Calculated properties

crystal; symmetry; functional; volume of the conventional unit cell [Å³]; number of formula units Z; volume per atom [Å³]
scandium disilicide (ScSi2); Cmcm, no. 63; r²SCAN+D3(BJ); 197.3; 4; 16.44